MgBeSnPbP$_{2}$As$_{2}$ [P1]; SG4; shear modulus (Hill average) 28.48 GPa; Young's modulus (Hill average) 73.88 GPa; highest zone-centre vibration of the computed cell 572.4 cm⁻¹; energy of mixing from MgBeSn2P2As2 and MgBePb2P2As2 in the P1 structure -4.997 meV/atom; Poisson's ratio (Hill average) 0.297; longitudinal speed of sound in a polycrystal 4.437 km/s
TiNF [Pmmn], at 300 K; r2SCAN+rVV10; frequency below which heat is carried (50%) 90 cm-1; frequency below which heat is carried (90%) 305 cm-1
Ag2F5 [P-1]; r2SCAN; mean Bader charge (Ag) 1.44 e; mean Bader charge (F) -0.58 e
SrSn2Te3 [P-3m1]; PET-OMat-S (machine-learned potential); shear modulus (Hill average) 21.90 GPa; Young's modulus (Hill average) 54.73 GPa; elastic constant C11 62.90 GPa; elastic constant C12 17.01 GPa; elastic constant C13 28.01 GPa; elastic constant C33 56.12 GPa
YAu4Ga2Al [R-3m]; r2SCAN; interband ε2 (0.5 eV) 87; interband ε2 (0.75 eV) 82; interband ε2 (1 eV) 46; interband ε2 (1.25 eV) 31; interband ε2 (1.5 eV) 22; interband ε2 (2 eV) 18
ScSeS [P$\bar{1}$]; r2SCAN; strongest infrared line 231 cm-1; strongest infrared line's intensity 592 km/mol; total infrared intensity 1760 km/mol; highest polar longitudinal frequency 358 cm-1
V$_{2}$Se$_{3}$ [C2/m]; r2SCAN; Curie Weiss temperature -514 K
ZrV$_{2}$F$_{8}$ [C2/m]; r2SCAN + spin-orbit coupling; magnetic anisotropy constant 0.017 MJ/m³; magnetic anisotropy energy 0.0076 meV per magnetic atom